Simulation summary

| Compound | Space group | System | Functional | Curie temperature by the fit to orders [K] | experimental value |
|---|---|---|---|---|---|
| perovskite YTiO3 | Pnma | - | r2SCAN fit to orders, Monte Carlo | 133 | Curie temperature = 29 K (perovskite) |
| LiCr2O4 | No. 91 | transition: Curie | r2SCAN+U fit to orders, Monte Carlo | 69 | - |